First-principles data

r²SCAN run on Be3N2 (Ia-3) finished: energy above the hull (EAH) = 0.0 meV per atom, cohesion energy = 5.41 eV atom⁻¹, calculated density = 2.74 g/cc [experimental value: density = 2.71 g/cm³ (α, cubic, theoretical)]
r²SCAN run on tetragonal PtNi₂Fe₅ (I4/mmm) finished: logarithmic derivative of the magnetic moment with respect to volume = 0.49, bulk modulus −V(∂P/∂V) = 189 GPa